Simulation summary

[r2SCAN] CrIr3 (space group Pm-3m): calculated band gap = 0.00 eV
[r2SCAN] disodium tellurate (Na₂TeO₄) (space group Pbcn), calculated at 300 K: lattice thermal conductivity = 1.4 W/(m K), isotopically pure lattice thermal conductivity = 1.4 W/(m K), lattice thermal conductivity in 100 nm grains = 1.3 W/(m K), lattice thermal diffusivity = 0.57 mm²/s, isochoric heat capacity = 2.47 MJ/(m³ K), heat capacity weighted anharmonic linewidth percent of frequency = 4.8
[r2SCAN+U] Sr₄NiRuO₈ (space group Cmmm): electrons per atom (filled shells, Ni 3d) = 8.0, band centre from the Fermi level (filled shells, Ni 3d) = -3.63 eV, electrons per atom (filled shells, Ru 4d) = 5.6, band centre from the Fermi level (filled shells, Ru 4d) = -4.37 eV, electrons per atom (filled shells, O 2p) = 5.1, band centre from the Fermi level (filled shells, O 2p) = -2.50 eV
[PET-OMat-S (machine-learned potential)] Pd₂Ag₇(101̄0) slab (space group P3̄1m), 17.0 Å slab: surface energy = 1.03 J/m2
[LDA] ordered Sn₀.₇₅Ge₀.₂₅S₀.₅Se₁.₅ (space group P3m1): lowest optical phonon at the zone centre (negative if imaginary) = 18.24 cm⁻¹
[r2SCAN+rVV10] CsKNbSe2S (space group C2/m): quadrupole coupling size (K) = 0.914 MHz, highest NQR line (K) = 0.465 MHz, field gradient Vzz (Nb) = -9.59 ×10²¹ V/m², field gradient's asymmetry (Nb) = 0.87, quadrupole coupling size (Nb) = 74.2 MHz, highest NQR line (Nb) = 11.6 MHz
[r2SCAN+U+rVV10] TlVF₂ (space group R3̄m): plasma frequency = 5.54 eV, rms Fermi velocity = 10.5 ×10⁵ m/s, resistivity times mean free path = 18.8 ×10⁻¹⁶ Ω m², lowest plasma frequency = 0.66 eV, highest plasma frequency = 6.76 eV, resistivity times mean free path along best axis = 12.7 ×10⁻¹⁶ Ω m²
[PBE0] monoclinic gallium(III) oxide, Si_Ga-Al_Ga complex: binding energy (positive if they attract) (Al_Ga(0) + Si_Ga(+1) → Al_Ga–Si_Ga(+1)) = 0.00 eV
[r2SCAN] YNi₂Al₅ (space group Immm): absorption of a small sphere in water (400 to 700 nm) = 12 μm²/μm³, absorption of a small sphere in water (700 to 1350 nm) = 5.8 μm²/μm³
[r2SCAN] Ti₃AuC (space group Cmcm): volume = 14.6 Å³/atom
[r2SCAN] crystalline Ti₃Zr/a-HfO₂ gate stack, interfacial oxygen 7 nm⁻² (remark: a learned potential made the glass): work function of the parted electrode = 3.552 eV, unrelaxed work of separation = 3.288 J/m²
[r2SCAN + spin-orbit coupling] tetragonal yttrium oxyfluoride, n-type carriers: Seebeck coefficient at 300 K (doping 1e+18 per cm³) = -419 μV/K, Seebeck coefficient at 300 K (doping 1e+19 per cm³) = -228 μV/K, Seebeck coefficient at 300 K (doping 1e+20 per cm³) = -76 μV/K